{"compound": "VW8Mo4", "space_group": "R-3m, #166", "method": "r2SCAN meta-GGA", "remark": "metallic, and in good metals electrons carry most of the heat", "Pugh's ratio B/G": 2.08, "longitudinal speed of sound [km s⁻¹]": 5.58, "transverse speed of sound [km s⁻¹]": 3.02, "mean sound speed [km s⁻¹]": 3.37, "Debye temperature (ΘD) [K]": 402, "κph,min [W m-1 K-1]": 1.0}
{"compound": "KLuO2", "space_group": "R-3m", "system": "at 600 K", "method": "r2SCAN meta-GGA", "size of cubic forces relative to harmonic forces in per cent for classical thermal motion": 25, "four-phonon percentage of the total scattering rate of heat-carrying phonons": 15, "100 × κC/(κP + κC)": 5}
{"compound": "Dy3WO6(BO3)", "space_group": "P63, #173", "system": "calculated at 600 K", "method": "r2SCAN meta-GGA", "κ_lat (a axis) [W m-1 K-1]": 1.5, "phonon thermal conductivity along b [W m-1 K-1]": 1.5, "κL,c [W m-1 K-1]": 2.0}
{"compound": "Ce2CmN3", "space_group": "Immm", "method": "r2SCAN meta-GGA", "total magnetic moment [μB per formula unit]": 0.00}